Computed values

Q: What does r2SCAN+U+rVV10 give for rhombohedral BiFeO3 (R3c)?
A: The unit cell volume (hexagonal axes, 30 atoms) is 369.9 Å³ and the volume per atom is 12.33 Å³.

Task: estimate the AM05 result for ZnMoSe$_{4}$ (P2/c, monoclinic).
Answer: unit cell volume (12 atoms) 267.6 Å³ and volume per atom 22.30 Å³

Q: What does MACE-MPA-0 (machine-learned potential) give for elemental tin (Cmce, orthorhombic)?
A: The unit cell volume (16 atoms) is 443.7 Å³.

Task: estimate the r2SCAN+rVV10 result for La$_{2}$TeS$_{2}$ (Immm, orthorhombic).
Answer: unit cell volume 357.4 Å³, number of formula units Z 2 and volume per atom 35.74 Å³

Task: estimate the r2SCAN+U result for Co$_{2}$TaWO$_{8}$ (P2, monoclinic).
Answer: unit cell volume (Z = 1) 130.6 Å³

Q: What does BLYP give for ZrTiCo2Bi2 (P-4m2)?
A: The unit cell volume is 121.2 Å³, the number of formula units Z is 1 and the volume per atom is 20.21 Å³.

Q: What does PBE+U give for CaCuVF$_{6}$ (P$\bar{3}$1c, trigonal)?
A: The unit cell volume is 252.4 Å³ and the number of formula units Z is 2.

Task: estimate the r2SCAN+rVV10 result for Na$_{3}$La$_{3}$Mo$_{20}$S$_{46}$ (Pm, monoclinic).
Answer: unit cell volume (Z = 1) 1387 Å³

Q: What does HSE06 give for half-Heusler TiPtGe (F-43m)?
A: The unit cell volume is 208.5 Å³, the number of atoms in the cell is 12 and the volume per atom is 17.37 Å³.

Q: What does MACE-MPA-0 (machine-learned potential) give for Zn$_{2}$SiGeN$_{4}$ (Pc, monoclinic)?
A: The unit cell volume is 179.8 Å³ and the number of formula units Z is 2.

Q: What does HISS give for Ni$_{5}$S (C2/m, monoclinic) (remark: doubtful: a missing or small moment may come from starting with too little spin, or none)?
A: The unit cell volume (12 atoms) is 126.5 Å³ and the volume per atom is 10.54 Å³.

Task: estimate the r2SCAN+rVV10 result for HfRuI$_{6}$ (P$\bar{3}$1m, trigonal).
Answer: unit cell volume 285.2 Å³ and number of formula units Z 1

Q: What does r2SCAN give for Cu2InF6 (Pnnm)?
A: The unit cell volume is 246.4 Å³, the number of atoms in the cell is 18 and the volume per atom is 13.69 Å³.

Task: estimate the PBEsol result for B1 vanadium(IV) carbide.
Answer: unit cell volume (Z = 4) 69.90 Å³

Task: estimate the PBE result for Pd8Au (I4/mmm).
Answer: unit cell volume (Z = 2) 280.8 Å³ and volume per atom 15.60 Å³

Q: What does PBEsol give for Mg$_{3}$SeTe$_{2}$ (Cc, monoclinic)?
A: The unit cell volume (24 atoms) is 738.2 Å³.